Calculated properties

crystal & symmetry & functional & remark & result \\
\hline
Li2BaSi3 & P6/mmm & r2SCAN & - & volume of the unit cell 111.1 Å³; number of atoms in the cell 6; volume per atom 18.52 Å³ \\
SnO2 & P21/c, monoclinic & PBEsol & - & volume of the unit cell 667.8 Å³; number of formula units Z 16 \\
FeI3O9 & P63, hexagonal & MACE-MPA-0 (machine-learned potential) & not the ground state & volume of the unit cell (26 atoms) 431.0 Å³ \\
CaAl2Te4 & P-42m, tetragonal & HSE06 & - & volume of the unit cell (Z = 1) 258.5 Å³ \\
Na2SiTeO6 & R3, rhombohedral & r2SCAN & - & volume of the unit cell (hexagonal axes) 341.1 Å³; number of formula units Z 3 \\
Sr3InAlSi2 & Imm2, orthorhombic & PBEsol & - & volume of the unit cell 392.4 Å³; number of atoms in the cell 14 \\
ZrCoPtZn & F-43m, cubic & r2SCAN & - & volume of the unit cell 246.6 Å³; number of formula units Z 4; volume per atom 15.41 Å³ \\
ZrPtO4 & I41md, tetragonal & r2SCAN & - & volume of the unit cell (24 atoms) 286.5 Å³; volume per atom 11.94 Å³ \\
Pb2HfSnO6 & P4/mmm, tetragonal & r2SCAN & - & volume of the unit cell 137.7 Å³; number of atoms in the cell 10 \\
Li5MnN4 & Pmmn, orthorhombic & r2SCAN & - & volume of the unit cell (20 atoms) 195.6 Å³ \\
K2S & Fm-3m & AM05 & - & volume of the unit cell 406.4 Å³; number of formula units Z 4 \\
NbRuO4 & Cmmm, orthorhombic & PBE+U & - & volume of the unit cell 137.5 Å³; number of atoms in the cell 12 \\
Sc2PdAu & P4/mmm, tetragonal & r2SCAN & - & volume of the unit cell 74.54 Å³; number of formula units Z 1 \\
MgAg4Au5 & P4/mmm, tetragonal & r2SCAN & - & volume of the unit cell (Z = 1) 175.5 Å³; volume per atom 17.55 Å³ \\
W2RuIr & I4/mmm, tetragonal & r2SCAN+SOC & - & volume of the unit cell 118.5 Å³; number of atoms in the cell 8 \\
NiSb3O6 & P2/c, monoclinic & r2SCAN+U+rVV10 & - & volume of the unit cell 1162 Å³; number of formula units Z 8 \\
Cu2ZnGaAlSe5 & P1, triclinic & r2SCAN & - & volume of the unit cell 219.3 Å³; number of atoms in the cell 10 \\
HfSi3O8 & C2, monoclinic & PBEsol & - & volume of the unit cell (Z = 2) 431.6 Å³ \\
Zn2STe & I-42d & r2SCAN & - & volume of the unit cell 378.9 Å³; number of atoms in the cell 16 \\
MnSn2 & I4/mcm & optB88-vdW & - & volume of the unit cell (12 atoms) 241.9 Å³; volume per atom 20.16 Å³ \\
Ta2W4Ru & R-3m, rhombohedral & PET-OMat-S (machine-learned potential) & - & volume of the unit cell (hexagonal axes) 344.1 Å³; number of formula units Z 3 \\
ZnMgO2 & P4/nmm & MACE-MPA-0 (machine-learned potential) & - & volume of the unit cell 120.9 Å³; number of formula units Z 2 \\
Sc2TiO & Cmmm, orthorhombic & r2SCAN & - & volume of the unit cell (Z = 2) 128.9 Å³ \\
LaAgGa6 & P4/mmm, tetragonal & HSE06 & - & volume of the unit cell 159.8 Å³; number of atoms in the cell 8 \\